HfFe6Ga6 (Immm, No. 71) by DFT-r2SCAN → Bader volume averaged over Hf sites 14.6 Å³, Bader volume averaged over Fe sites 12.3 Å³, Bader volume averaged over Ga sites 15.2 Å³
Ni5PdSbTe2 (I4mm, No. 107) by DFT-r2SCAN → Bader volume averaged over Ni sites 11.8 Å³, Bader volume averaged over Pd sites 17.9 Å³, Bader volume averaged over Sb sites 16.9 Å³, Bader volume averaged over Te sites 25.9 Å³
Bi3O2F5 (Pnma) by DFT-r2SCAN → Bader volume averaged over Bi sites 17.4 Å³, Bader volume averaged over O sites 12.3 Å³, Bader volume averaged over F sites 14.1 Å³
TaPtTe2 (P21/c, No. 14) by r2SCAN+rVV10 → Bader volume averaged over Pt sites 20.0 Å³, Bader volume averaged over Ta sites 14.8 Å³, Bader volume averaged over Te sites 31.6 Å³
YNbB4 (P6/mmm) by DFT-r2SCAN → Bader volume averaged over Y sites 13.3 Å³, Bader volume averaged over Nb sites 11.6 Å³, Bader volume averaged over B sites 9.4 Å³
SrRh3Si2 (Imma) by DFT-r2SCAN → Bader volume averaged over Sr sites 17.0 Å³, Bader volume averaged over Rh sites 19.2 Å³, Bader volume averaged over Si sites 12.0 Å³
Sc4Pd3Pt2 (C2/m, No. 12) by DFT-r2SCAN → Bader volume averaged over Sc sites 10.4 Å³, Bader volume averaged over Pd sites 21.2 Å³, Bader volume averaged over Pt sites 25.4 Å³
RbMgHF2 (P4/mmm, No. 123) by DFT-r2SCAN → Bader volume averaged over Rb sites 21.8 Å³, Bader volume averaged over Mg sites 5.1 Å³, Bader volume averaged over H sites 12.2 Å³, Bader volume averaged over F sites 14.3 Å³